First-principles data

- BaLaAg2Sb2 [P-3m1]: r2SCAN+rVV10 density of states at the Fermi level with spin-orbit coupling 0.48 per eV per atom